Simulation summary

VFeRuGa (F-43m) was studied in r2SCAN (remark: metallic, and in good metals electrons carry most of the heat), where its K/G equals 1.63, its vl equals 6.19 km/s, its vt equals 3.60 km/s, its Debye velocity equals 4.00 km/s, its Debye temperature TD equals 512 K and its κ_min equals 1.4 W m⁻¹ K⁻¹.